AuO$_2$Sc (P6$_3$/mmc); revTPSS; unit cell volume (8 atoms): 111.5 Å³; volume per atom: 13.94 Å³
Ni3In2Bi2 (C2/m); PBEsol; unit cell volume (14 atoms): 265.5 Å³
In$_2$O$_6$TiZn (R3); MACE-MPA-0 (machine-learned potential); unit cell volume (hexagonal axes): 372.2 Å³; number of formula units Z: 3
AlLa$_2$O$_6$Sc (P$\bar{6}$m2); r2SCAN; unit cell volume: 176.3 Å³; number of atoms in the cell: 10